DFT results

PET-OMat-S+D3(BJ) (machine-learned potential) gives GeSnO4 in Cmmm a unit cell volume (12 atoms) of 131.8 Å³ and a volume per atom of 10.98 Å³.

DFT-r2SCAN gives YbB6 in Pm-3m a unit cell volume of 69.72 Å³ and a number of atoms in the cell of 7.

r2SCAN+U gives Cu3ZnFe4O12 in Im-3 a unit cell volume of 390.4 Å³ and a number of atoms in the cell of 40.

DFT-PBEsol predicts that L10 PtCd has a unit cell volume of 33.45 Å³, a number of formula units Z of 1 and a volume per atom of 16.72 Å³.

PBE+U gives Mn5O8 in R-3m a unit cell volume (hexagonal axes, 39 atoms) of 437.2 Å³ and a volume per atom of 11.21 Å³.

SevenNet-0 (machine-learned potential) predicts that PdZnPb2O6 in R3 has a unit cell volume (hexagonal axes) of 391.6 Å³ and a number of atoms in the cell of 30.

AM05 gives RbZn4P2As in P4/mmm a unit cell volume (8 atoms) of 166.5 Å³ and a volume per atom of 20.82 Å³.

DFT-PBE gives TiNb3Ru8Al4 in R-3m a unit cell volume (hexagonal axes, 48 atoms) of 707.0 Å³.

PET-OMat-S (machine-learned potential) gives Pt5In in P-62m a unit cell volume of 98.23 Å³, a number of atoms in the cell of 6 and a volume per atom of 16.37 Å³.

PBE+U predicts that BaLa2MnO5 in I4/mcm has a unit cell volume (Z = 4) of 577.4 Å³ and a volume per atom of 16.04 Å³.

r2SCAN+D3(BJ) predicts that 1T-VS2 in P-3m1 has a unit cell volume (3 atoms) of 52.07 Å³.

DFT-PBEsol gives ZrWTaC3 in P3m1 a unit cell volume of 67.23 Å³, a number of formula units Z of 1 and a volume per atom of 11.21 Å³.